DFT results

1. 2H-SnS2 [P-3m1], +1.6% biaxial strain in the (10-10) plane, other dimensions held: LDA lowest ω_opt(Γ) (< 0 if imaginary) 193.0 cm-1
2. CrTa4 [No. 166], on the lattice of V4Cr: MACE-MPA-0 (machine-learned potential) lowest ω_opt(Γ) (< 0 if imaginary) 152.2 cm-1
3. magnesium orthogermanate (Mg2GeO4) [No. 74], +2% uniaxial strain along [001], other dimensions held: r²SCAN lowest ω_opt(Γ) (< 0 if imaginary) 157.7 cm-1
4. Ga4AlN4As [I-4m2], at 10 GPa: r²SCAN lowest ω_opt(Γ) (< 0 if imaginary) 73.21 cm-1
5. Co9Ta2Ti [No. 164], -1.5% biaxial strain in the (0001) plane: GGA-PBEsol lowest ω_opt(Γ) (< 0 if imaginary) 108.0 cm-1
6. AuHf4Ir [No. 123], +1% uniaxial strain along [001]: HSE lowest ω_opt(Γ) (< 0 if imaginary) 63.48 cm-1
7. AgAuBaF6 [No. 5], +2.25% shear strain between [001] and [010]: GGA-PBEsol lowest ω_opt(Γ) (< 0 if imaginary) 48.66 cm-1
8. cadmium gallium oxide (CdGa2O4) [No. 111], -1.2% biaxial strain in the (001) plane: r²SCAN lowest ω_opt(Γ) (< 0 if imaginary) 84.37 cm-1, mean clamped-ion dielectric constant 3.577, isotropically averaged refractive index n(λ → ∞) 1.891
9. BaInSb [No. 156]: GGA-PBEsol lowest ω_opt(Γ) (< 0 if imaginary) 91.09 cm-1
10. cubic Laves phase Co2Nb, +2% biaxial strain in the (001) plane: MACE-MPA-0 (machine-learned potential) lowest ω_opt(Γ) (< 0 if imaginary) 68.45 cm-1
11. Au3Cs3P2 [No. 166]: r²SCAN lowest ω_opt(Γ) (< 0 if imaginary) 33.99 cm-1, mean clamped-ion dielectric constant 6.276, isotropically averaged refractive index n(λ → ∞) 2.505
12. NiCuSn4 [P4/mmm], +2.4% shear strain between [110] and [001]: GGA-PBEsol lowest ω_opt(Γ) (< 0 if imaginary) 60.66 cm-1
13. MgSr2Zn [No. 160]: GGA-PBEsol lowest ω_opt(Γ) (< 0 if imaginary) 69.93 cm-1, phonon-induced electrical resistivity parallel to the basal plane at room temperature 47.68 μΩ-cm, phonon-limited resistivity along the c axis at room temperature 69.65 μΩ-cm, electron-phonon mass enhancement parameter λ 0.623, electron mean free path at room temperature 3.578 nm
14. Hf2ZrS3Se3 [P3m1], at 0.5 GPa: rVV10 lowest ω_opt(Γ) (< 0 if imaginary) 20.40 cm-1
15. HfPd5 [No. 65]: GGA-PBEsol lowest ω_opt(Γ) (< 0 if imaginary) 115.3 cm-1
16. HfPbSe3Te [No. 156], +1.6% biaxial strain in the (0001) plane: rVV10 lowest ω_opt(Γ) (< 0 if imaginary) 16.20 cm-1
17. CGe2PbSi2 [No. 44]: GGA-PBEsol lowest ω_opt(Γ) (< 0 if imaginary) 42.06 cm-1
18. WNb2VC4 [Pmm2]: SevenNet-l3i5 (machine-learned potential) lowest ω_opt(Γ) (< 0 if imaginary) 125.9 cm-1
19. Sc2AsTe [P63/mmc], -3% biaxial strain in the (0001) plane: HSE lowest ω_opt(Γ) (< 0 if imaginary) 84.77 cm-1
20. AgAuTi4 [No. 123]: EAM (force field) (remark: doubtful: it relaxed to a cell whose proportions differ from the given one's by over 8%) lowest ω_opt(Γ) (< 0 if imaginary) 52.30 cm-1
21. AgAlCuIr [No. 216]: SOGGA11 lowest ω_opt(Γ) (< 0 if imaginary) 118.5 cm-1
22. In4Sc5Tl [No. 123]: PET-OMAD-S (machine-learned potential) lowest ω_opt(Γ) (< 0 if imaginary) 40.10 cm-1
23. tungsten hemiboride (W2B) [No. 140], +1.5% uniaxial strain along [100]: PET-OMAD-S (machine-learned potential) lowest ω_opt(Γ) (< 0 if imaginary) 17.58 cm-1
24. bismuth chromite (BiCrO3) [No. 167]: r²SCAN (remark: not the ground state) lowest ω_opt(Γ) (< 0 if imaginary) -136.0 cm-1
25. LiPbRhZr [No. 216]: PET-MAD-S 1.6 (machine-learned potential) lowest ω_opt(Γ) (< 0 if imaginary) 137.5 cm-1, average κ_L at room temperature 2.941 W m⁻¹ K⁻¹, mean phonon thermal conductivity κ_ph at room temperature, excluding phonon-isotope scattering 2.973 W m⁻¹ K⁻¹
26. ZrSe2 [R-3m]: LDA lowest ω_opt(Γ) (< 0 if imaginary) 119.0 cm-1
27. CaPtSn [P4/nmm]: HSE lowest ω_opt(Γ) (< 0 if imaginary) -29.50 cm-1
28. Mo2Si3Ti [No. 38]: GGA-PBEsol lowest ω_opt(Γ) (< 0 if imaginary) 97.79 cm-1
29. InO3Pb [No. 162]: GGA-PBEsol lowest ω_opt(Γ) (< 0 if imaginary) 32.33 cm-1
30. O7Pb2SnZr [No. 5]: MACE-MPA-0 (machine-learned potential) lowest ω_opt(Γ) (< 0 if imaginary) -88.22 cm-1
31. BaGa3Zn [No. 107]: GGA-PBEsol lowest ω_opt(Γ) (< 0 if imaginary) 70.36 cm-1
32. NaS2Sc [No. 166], on the lattice of ScCuS2: r²SCAN lowest ω_opt(Γ) (< 0 if imaginary) -182.9 cm-1, mean clamped-ion dielectric constant 5.108, isotropically averaged refractive index n(λ → ∞) 2.260, n_e − n_o -0.504